Q: What does r2SCAN+rVV10 give for NaInTe2 (I-42d)?
A: The net moment per formula unit is 0.00 μB.

Task: estimate the HSEsol result for zinc-blende gallium(III) antimonide.
Answer: net moment per formula unit 0.00 μB

Q: What does DFT (PBEsol) give for Y₂Fe₃Al (R3̄m)?
A: The net moment per formula unit is 0.00 μB.

Task: estimate the DFT (PBE) result for Rb₃Cl₂ (P3̄m1).
Answer: net moment per formula unit 0.00 μB